We ran r²SCAN+rVV10 on SnNb2O6 in C2/c and found that its unit cell volume (36 atoms) is 462.6 Å³ and its volume per atom is 12.85 Å³. When C5Ta8 in R-3m, no. 166 is calculated with revPBE, the unit cell volume (hexagonal axes) is 521.6 Å³ and the number of atoms in the cell is 39.